Calculated properties

HoHg(110) on a Bi2Se3(0001) substrate | r2SCAN+rVV10 (remark: this method failed a lab check: work of separation) | work of separation per unit area: 1.59 J/m^2
TiAl3(112) on a Ba4As2O(001) substrate | r2SCAN+rVV10 (remark: this method failed a lab check: work of separation) | work of separation per unit area: 1.05 J/m^2
Pt(001) on top of MgO(001) (rock salt type) | r2SCAN+rVV10 (remark: this method failed a lab check: a work of adhesion's change between two substrates) | interface separation energy: 1.08 J/m^2 | metal–substrate work of adhesion W_a (not exceeding 2σ_metal): 1.08 J/m^2 | contact angle: 125 deg [observed: Pt on MgO: work of adhesion = 1.51 J/m² ((100) face, solid metal particles, ultrahigh vacuum, GISAXS particle shape)]
Nb2B3(010) on a MgAg(110) substrate | r2SCAN+rVV10 | work of separation per unit area: 2.57 J/m^2 | minimum atom–atom distance between film and substrate: 2.79 Å | ΔΦ (Nb2B3 relative to MgAg): 0.0238 eV
bilayer PdTeI2 | r2SCAN+rVV10 | separation energy per unit area: 0.307 J/m^2 | interfacial shear stiffness: 16.0 GPa/nm | van der Waals gap (nucleus to nucleus): 1.389 Å
hexagonal CdSe(10-10) on an Ag2BaGeS4(001) substrate | r2SCAN+rVV10 | work of separation per unit area: 0.50 J/m^2 | minimum atom–atom distance between film and substrate: 2.66 Å | interface dipole barrier: 0.50 eV
PtSe2(0001) on a BAs(110) substrate | r2SCAN+rVV10 (remark: this method failed a lab check: work of separation) | work of separation per unit area: 0.34 J/m^2
TiAl(101) on ZrO2(101) (tetragonal zirconia structure) | r2SCAN+rVV10 (remark: this method failed a lab check: a work of adhesion's change between two substrates) | interface separation energy: 1.68 J/m^2 | metal–substrate work of adhesion W_a (not exceeding 2σ_metal): 1.68 J/m^2 | contact angle: 100 deg
TeO2(100) on a MgS(100) substrate | r2SCAN+rVV10 | work of separation per unit area: 0.358 J/m^2 | minimum atom–atom distance between film and substrate: 1.99 Å | interface dipole barrier: -0.611 eV
NbC(100) on an AlGaAs2(112) [zincblende (110)] substrate | r2SCAN+rVV10 (remark: this method failed a lab check: work of separation) | work of separation per unit area: 0.794 J/m^2
SrCl2(110) on a KDyS2(10-14) substrate | r2SCAN+rVV10 | work of separation per unit area: 0.491 J/m^2 | minimum atom–atom distance between film and substrate: 2.75 Å | interface dipole barrier: -0.389 eV
TiSi(210) on a ZnAl2S4(100) substrate | r2SCAN+rVV10 (remark: this method failed a lab check: work of separation) | work of separation per unit area: 1.08 J/m^2
V(110) on LaScO3(100) (orthorhombic perovskite structure) | r2SCAN+rVV10 (remark: this method failed a lab check: a work of adhesion's change between two substrates) | interface separation energy: 2.46 J/m^2 | metal–substrate work of adhesion W_a (not exceeding 2σ_metal): 2.46 J/m^2 | contact angle: 99.0 deg
P-3m1 SnS2(0001) on P-3m1 SrZn2P2(0001) | r2SCAN+rVV10 | work of separation per unit area: 0.329 J/m^2 | minimum atom–atom distance between film and substrate: 2.99 Å | interface dipole barrier: 0.236 eV
Mg3NF3(100) on a cubic GeTe(100) substrate, lattice match 2 | r2SCAN+rVV10 | work of separation per unit area: 0.541 J/m^2 | minimum atom–atom distance between film and substrate: 2.07 Å | interface dipole barrier: -1.56 eV
LiF(100) on a hexagonal Si3N4(10-10) substrate | r2SCAN+rVV10 | work of separation per unit area: 1.43 J/m^2 | minimum atom–atom distance between film and substrate: 1.71 Å | interface dipole barrier: -3.77 eV
CuTe(001) on a MgF2(110) substrate | r2SCAN+rVV10 (remark: this method failed a lab check: work of separation) | work of separation per unit area: 0.248 J/m^2
LaRh2(111) on a TiSi2(001) [Fddd] substrate | r2SCAN+rVV10 | work of separation per unit area: 3.19 J/m^2 | minimum atom–atom distance between film and substrate: 2.34 Å | ΔΦ (LaRh2 relative to TiSi2): -0.613 eV
TiAl(110) on a LaSeF(10-10) substrate | r2SCAN+rVV10 (remark: this method failed a lab check: work of separation) | work of separation per unit area: 0.89 J/m^2
Pnma BaI2(001) on C2/c Y2SiO5(20-1) | r2SCAN+rVV10 | work of separation per unit area: 0.77 J/m^2 | minimum atom–atom distance between film and substrate: 2.47 Å | interface dipole barrier: -0.21 eV
I4/mmm SrGa4(101) on P-31m Ta2N(11-2-1) | r2SCAN+rVV10 | work of separation per unit area: 2.63 J/m^2 | minimum atom–atom distance between film and substrate: 2.64 Å | ΔΦ (SrGa4 relative to Ta2N): 0.141 eV
I4/mmm Na2HgO2(001) on P63/mmc WSe2(0001) | r2SCAN+rVV10 | work of separation per unit area: 0.31 J/m^2 | minimum atom–atom distance between film and substrate: 3.07 Å | interface dipole barrier: -0.44 eV
ZrIr3(100) on a Ni(100) substrate | r2SCAN+rVV10 | work of separation per unit area: 4.99 J/m^2 | minimum atom–atom distance between film and substrate: 2.42 Å | ΔΦ (ZrIr3 relative to Ni): -0.03 eV
CuPd(110) on top of YB6(111) (calcium hexaboride type) | r2SCAN+rVV10 (remark: this method failed its lab check) | interface separation energy: 2.72 J/m^2 | metal–substrate work of adhesion W_a (not exceeding 2σ_metal): 2.72 J/m^2 | contact angle: 67 deg
ZnGa2O4(111) on a ScAlN2(100) [wurtzite (11-20)] substrate, lattice match 2 | r2SCAN+rVV10 | work of separation per unit area: 2.98 J/m^2 | minimum atom–atom distance between film and substrate: 1.79 Å | interface dipole barrier: -0.834 eV
Pnma SrSnO3(010) on I4mm BaSrTi2O6(110) [perovskite (100)] | r2SCAN+rVV10 | work of separation per unit area: 2.99 J/m^2 | minimum atom–atom distance between film and substrate: 1.94 Å | interface dipole barrier: -2.64 eV
BaSnO3(110) on a CaPtO3(110) substrate | r2SCAN+rVV10 | work of separation per unit area: 2.49 J/m^2 | minimum atom–atom distance between film and substrate: 2.01 Å | interface dipole barrier: -0.25 eV
WN(10-10) on a tetragonal GeO2(100) substrate | r2SCAN+rVV10 (remark: this method failed a lab check: work of separation) | work of separation per unit area: 1.36 J/m^2
LaPd3(111) on a WSi2(110) substrate | r2SCAN+rVV10 | work of separation per unit area: 2.92 J/m^2 | minimum atom–atom distance between film and substrate: 2.39 Å | ΔΦ (LaPd3 relative to WSi2): -0.60 eV
Cu(001) on top of BaF2(110) (fluorite type) | r2SCAN+rVV10 (remark: this method failed a lab check: a work of adhesion's change between two substrates) | interface separation energy: 0.37 J/m^2 | metal–substrate work of adhesion W_a (not exceeding 2σ_metal): 0.37 J/m^2 | contact angle: 145 deg
CaTiO3(100) on a Lu2O3(110) substrate | r2SCAN+rVV10 | work of separation per unit area: 1.44 J/m^2 | minimum atom–atom distance between film and substrate: 2.20 Å | interface dipole barrier: 0.124 eV
ZrAl3(001) on a LuPd(110) substrate | r2SCAN+rVV10 | work of separation per unit area: 2.60 J/m^2 | minimum atom–atom distance between film and substrate: 2.55 Å | ΔΦ (ZrAl3 relative to LuPd): 0.70 eV